tetragonal Rh₄Pd₅ (I4/mmm) by DFT-r2SCAN → volume of the conventional unit cell 259.6 Å³, number of atoms in the cell 18, volume per atom 14.42 Å³
hexagonal Mg₂PdGa₃ (P6₃/mmc) by PET-OMat-S (machine-learned potential) → unit-cell volume 210.1 Å³, number of formula units Z 2
monoclinic Hg₅ZnSe₃Te₃ (Cm) by DFT-PBEsol → unit-cell volume (24 atoms) 734.6 Å³
orthorhombic CuAl₄ (Ccce) by MACE-MPA-0 (machine-learned potential) → unit cell volume 340.2 Å³, number of formula units Z 4